First-principles data

Task: estimate the r2SCAN+rVV10 result for Cu4TeS3 in P-3m1.
Answer: volume 18.5 Å³/atom

Q: What does VASP (PBE+U) give for the C impurity in 1000-nm-thick Ga21In15N36 with a doping concentration of 7 × 10¹⁶ cm⁻³?
A: The energy of the defect level above the VB edge is 0.6839 eV, the V_OC is 1.48 V and the power conversion efficiency is 21.0 %.